| Formula | Space group | Theory | Remark | Result |
|---|---|---|---|---|
| CaHSI | P63mc | r2SCAN+rVV10 | - | magnetic moment per atom 0.00 Bohr magnetons per atom |
| D022 Pd3Ta | - | r2SCAN with the coupling to phonons | - | electronic specific heat coefficient γ calculated with r2SCAN 3.67 mJ/(mol K²) |
| La2CCl | R-3m | DFT (PBE) | - | theoretical density 5.68 g cm⁻³; formation energy ΔEcp relative to the most competing phases -6 meV per atom; cohesive energy Ec 5.48 eV/atom; density of states at the Fermi level 0.44 per eV per atom |
| YRh2B | P6222 | DFT (r2SCAN) | - | formation energy -0.78 eV/atom |
| PdPt2S6 | P-31m | r2SCAN+rVV10 | - | magnetic moment per atom 0.00 Bohr magnetons per atom |
| rhombohedral CsGeI3 | - | DFT (r2SCAN) | - | magnetic moment per atom 0.00 Bohr magnetons per atom |
| Na8Li25F33 | I4/mmm | r2SCAN+rVV10 | - | formation energy -3.11 eV/atom |
| CdAs2 (cadmium arsenide) | I4122 | PET-MAD-S 1.6 (machine-learned potential) | - | volume per atom 25.6 Å³ per atom |
| intermetallic RaPdHg | P63/mmc | DFT (r2SCAN) | - | formation energy -0.56 eV/atom |
| intermetallic YThBi | P4/nmm | r2SCAN+rVV10 | - | bulk modulus B0 74 GPa |
| AgZnN (silver zinc nitride) | F-43m | MACE-MPA-0 (machine-learned potential) | without LO-TO splitting | highest optical phonon frequency at Γ 146 cm⁻¹ |
| intermetallic Ni3Pd | P-3m1 | DFT (PBE) | - | DOS near EF (about ±0.4 eV) 1.612 states/eV per atom; near-EF spin polarization -67.27 %; maximum site-projected spin moment 0.832 μB |